First-principles data

According to r2SCAN, the strontium platinum phosphide SrPt$_3$P [P4mm, tetragonal] has a plasma frequency of 4.76 eV, a rms Fermi velocity of 4.98 ×10⁵ m/s, a resistivity times mean free path of 12.7 ×10⁻¹⁶ Ω m², a lowest plasma frequency of 4.28 eV, a highest plasma frequency of 5.60 eV and a resistivity times mean free path along best axis of 10.3 ×10⁻¹⁶ Ω m².
According to r2SCAN, Hf$_2$MoZn intermetallic [P4/mmm, tetragonal] has a plasma frequency of 4.77 eV, a rms Fermi velocity of 4.31 ×10⁵ m/s, a resistivity times mean free path of 9.86 ×10⁻¹⁶ Ω m², a lowest plasma frequency of 4.10 eV, a highest plasma frequency of 5.88 eV and a resistivity times mean free path along best axis of 6.31 ×10⁻¹⁶ Ω m².
According to r2SCAN+rVV10, the calcium silver tin selenide CaAgSn$_2$Se$_4$ [P2/m, monoclinic] has a plasma frequency of 2.69 eV, a rms Fermi velocity of 5.50 ×10⁵ m/s, a resistivity times mean free path of 40.1 ×10⁻¹⁶ Ω m², a lowest plasma frequency of 2.42 eV, a highest plasma frequency of 2.92 eV and a resistivity times mean free path along best axis of 37.7 ×10⁻¹⁶ Ω m².
According to r2SCAN, Ti2MnCo9 [R3m] has a plasma frequency of 2.89 eV, a rms Fermi velocity of 2.58 ×10⁵ m/s, a resistivity times mean free path of 19.4 ×10⁻¹⁶ Ω m², a lowest plasma frequency of 2.42 eV, a highest plasma frequency of 3.10 eV and a resistivity times mean free path along best axis of 17.1 ×10⁻¹⁶ Ω m².
At the r2SCAN level, Mg$_4$Pd$_5$Zn intermetallic [P4/mmm, tetragonal] shows a plasma frequency of 6.38 eV, a rms Fermi velocity of 8.86 ×10⁵ m/s, a resistivity times mean free path of 12.2 ×10⁻¹⁶ Ω m², a lowest plasma frequency of 5.88 eV, a highest plasma frequency of 7.27 eV and a resistivity times mean free path along best axis of 10.7 ×10⁻¹⁶ Ω m².
At the r2SCAN level, the lead tantalum selenide PbTaSe$_2$ [P-6m2, hexagonal] shows a plasma frequency of 4.04 eV, a rms Fermi velocity of 6.31 ×10⁵ m/s, a resistivity times mean free path of 21.3 ×10⁻¹⁶ Ω m², a lowest plasma frequency of 2.33 eV, a highest plasma frequency of 4.67 eV and a resistivity times mean free path along best axis of 16.4 ×10⁻¹⁶ Ω m².
According to r2SCAN, the strontium nickel gallium germanide Sr$_2$Ni$_4$Ga$_3$Ge [P-4m2, tetragonal] has a plasma frequency of 4.14 eV, a rms Fermi velocity of 4.48 ×10⁵ m/s, a resistivity times mean free path of 13.5 ×10⁻¹⁶ Ω m², a lowest plasma frequency of 2.80 eV, a highest plasma frequency of 4.67 eV and a resistivity times mean free path along best axis of 10.6 ×10⁻¹⁶ Ω m².
At the r2SCAN level, NbAl$_2$ intermetallic [Cmcm, orthorhombic] shows a plasma frequency of 4.07 eV, a rms Fermi velocity of 5.91 ×10⁵ m/s, a resistivity times mean free path of 18.7 ×10⁻¹⁶ Ω m², a lowest plasma frequency of 3.27 eV, a highest plasma frequency of 5.26 eV and a resistivity times mean free path along best axis of 11.3 ×10⁻¹⁶ Ω m².
According to r2SCAN, CaYAg$_2$ intermetallic [P4/mmm, tetragonal] has a plasma frequency of 5.49 eV, a rms Fermi velocity of 6.25 ×10⁵ m/s, a resistivity times mean free path of 10.8 ×10⁻¹⁶ Ω m², a lowest plasma frequency of 5.48 eV, a highest plasma frequency of 5.50 eV and a resistivity times mean free path along best axis of 10.8 ×10⁻¹⁶ Ω m².
At the r2SCAN level, CrMn6P4 [P-6m2] shows a plasma frequency of 2.37 eV, a rms Fermi velocity of 2.80 ×10⁵ m/s, a resistivity times mean free path of 27.4 ×10⁻¹⁶ Ω m², a lowest plasma frequency of 2.29 eV, a highest plasma frequency of 2.53 eV and a resistivity times mean free path along best axis of 21.7 ×10⁻¹⁶ Ω m².
At the r2SCAN level, Mn$_2$Pd$_4$Cu$_3$ intermetallic [C2/m, monoclinic] shows a plasma frequency of 3.75 eV, a rms Fermi velocity of 5.32 ×10⁵ m/s, a resistivity times mean free path of 19.8 ×10⁻¹⁶ Ω m², a lowest plasma frequency of 3.29 eV, a highest plasma frequency of 4.38 eV and a resistivity times mean free path along best axis of 15.1 ×10⁻¹⁶ Ω m².
According to r2SCAN, Y7Co4InGe12 [P4/m] has a plasma frequency of 2.40 eV, a rms Fermi velocity of 3.13 ×10⁵ m/s, a resistivity times mean free path of 28.4 ×10⁻¹⁶ Ω m², a lowest plasma frequency of 1.60 eV, a highest plasma frequency of 3.49 eV and a resistivity times mean free path along best axis of 14.2 ×10⁻¹⁶ Ω m².